Computed values

Calculations on an In$_2$AuCoSb$_2$(11$\bar{2}$0) slab [R$\bar{3}$m] (6.7 Å thick layer) with HSE06 yield a calculated energy gap of 0.00 eV.